First-principles data

At the r²SCAN level, CuAu-ordered Ga2PAs shows a unit cell volume of 86.00 Å³, a number of formula units Z of 1 and a volume per atom of 21.50 Å³.

According to r²SCAN, GdFeO3-type lanthanum titanium trioxide has a volume of the conventional unit cell of 248.8 Å³, a number of formula units Z of 4 and a volume per atom of 12.44 Å³.

At the rev-vdW-DF2 level, Ga2Al2Se3S (P3m1) shows a cell volume V of 387.7 Å³ and a number of formula units Z of 2.

According to r²SCAN, CaPb2MoO6 (No. 12) has a unit cell volume (20 atoms) of 283.1 Å³ and a volume per atom of 14.16 Å³.

According to HSE, LaY3Bi2AsTe (No. 12) has a cell volume (Z = 4) of 967.5 Å³ and a volume per atom of 30.23 Å³.

According to r²SCAN, Hf2Nb2Mo2C5 (No. 8) has a conventional cell volume (22 atoms) of 269.9 Å³.

At the PET-OMat-S (machine-learned potential) level, Ti7NbMo2Ni2 (No. 107) shows a cell volume V (Z = 2) of 374.1 Å³ and a volume per atom of 15.59 Å³.

At the HSEsol level, K2Li3InTe4 (No. 26) shows a conventional cell volume of 1198 Å³ and a number of formula units Z of 4.